Calculations on W3Ru in Immm with optB88-vdW yield a cell volume V (Z = 2) of 125.5 Å³.
Calculations on ScPd in Pm-3m with WC yield a unit cell volume of 34.82 Å³ and a number of formula units Z of 1.
With HSE06, we obtain for Nb2Co2GaAs in I-42d a volume of the conventional unit cell (24 atoms) of 358.0 Å³.
Calculations on Mg7ZnSeTe7 in Pmm2 with HSE06 yield a volume of the conventional unit cell (16 atoms) of 514.5 Å³.
With PBEsol, we obtain for Zr3HfO8 in P-4m2 a volume of the conventional unit cell of 131.9 Å³, a number of atoms in the cell of 12 and a volume per atom of 10.99 Å³.
Calculations on SrSnZnSb2 in Cmc21 with PET-OMat-S (machine-learned potential) yield a unit cell volume of 599.9 Å³ and a number of formula units Z of 4.
With CHGNet 0.3.0 (machine-learned potential), we obtain for CuNi2O3 in P-3m1 a unit cell volume (Z = 1) of 57.12 Å³.
Calculations on HgZnOSe in P3m1 with PBEsol yield a unit cell volume of 75.30 Å³ and a number of atoms in the cell of 4.
Calculations on CaFeCoSi2 in I-4m2 with r2SCAN yield a unit cell volume (10 atoms) of 151.5 Å³ and a volume per atom of 15.15 Å³.
With r2SCAN, we obtain for Hf4Ir7Si6 in Im-3m a volume of the unit cell (Z = 2) of 518.2 Å³.
With PET-OMat-S (machine-learned potential), we obtain for Nb4VCN4 in P-6m2 a conventional cell volume (10 atoms) of 107.7 Å³ and a volume per atom of 10.77 Å³.
Calculations on 1T-ZrSe2 in P-3m1 with HSE06 yield a conventional cell volume (Z = 1) of 84.45 Å³.
Calculations on CuHg2AlS4 in I-4 with HSE06 yield a unit cell volume of 351.4 Å³, a number of formula units Z of 2 and a volume per atom of 21.96 Å³.
With r²SCAN-L, we obtain for Sr4GeTeI2 in P2/m a unit cell volume of 307.6 Å³ and a number of atoms in the cell of 8.
With PBEsol, we obtain for ZrIrP in Pnma a unit-cell volume of 181.1 Å³ and a number of atoms in the cell of 12.
With SevenNet-l3i5 (machine-learned potential), we obtain for CrRh3 in Pm-3m a conventional cell volume of 55.23 Å³ and a number of atoms in the cell of 4.
Calculations on Hf2ZrC3 in Immm with PET-OMAD-S (machine-learned potential) yield a cell volume (Z = 2) of 148.9 Å³.
Calculations on ZrO(NO3)2 in C2/c with r²SCAN+rVV10 yield a volume of the unit cell (Z = 8) of 1062 Å³.
Calculations on VRu2B in P21/m with r2SCAN yield a unit-cell volume of 91.52 Å³ and a number of formula units Z of 2.
Calculations on Ca7Al4Ge6 in C2/m with r2SCAN yield a volume of the conventional unit cell (Z = 2) of 827.2 Å³.
Calculations on Ge5Sn in P-62m with PBE yield a unit cell volume (12 atoms) of 309.1 Å³.
With PBE, we obtain for MnCu7Sb4 in Amm2 a unit cell volume (Z = 2) of 403.2 Å³.
Calculations on CuCNSe in P63mc with r2SCAN yield a unit-cell volume (8 atoms) of 156.4 Å³ and a volume per atom of 19.55 Å³.
Calculations on Li3InAl2Se6 in I-4 with r2SCAN yield a cell volume V of 1162 Å³, a number of atoms in the cell of 48 and a volume per atom of 24.21 Å³.